First-principles data

formula & symmetry & theory & lowest optical phonon at the zone centre (negative if imaginary) [cm⁻¹] & resistivity from phonons at 300 K (in the basal plane) [μΩ cm] & resistivity from phonons at 300 K (along c) [μΩ cm] & electron-phonon coupling constant λ & electrons' mean free path at 300 K [nm] \\
\hline
Mo2AsSb & P-6m2, hexagonal & DFT-r2SCAN & 155.3 & 22.93 & 17.65 & 0.337 & 6.591 \\